DFT results

We ran GGA-PBEsol on CrPd4 (space group I4/m) (remark: not the ground state) and found that its magnetic moment per formula unit is 3.07 μB.